Calculated properties

compound  space group  theory  Se–neighbour distance averaged over the 2 closest atoms [Å]  S–neighbour distance averaged over the 2 closest atoms [Å]
monoclinic Sr₂La₂Ag₂Se₅S  No. 12  DFT-r2SCAN  2.911  2.602